First-principles data

We ran r2SCAN on HfTi4Bi4 (I4/m, no. 87) and found that its density of states at the Fermi level with spin-orbit coupling is 0.54 per eV per atom. We ran r2SCAN on Sc4CoNi2Ir (R-3m, no. 166) and found that its density of states at the Fermi level with spin-orbit coupling is 0.47 per eV per atom and its cohesive energy per atom with spin-orbit coupling (SOC) is 5.12 eV atom⁻¹.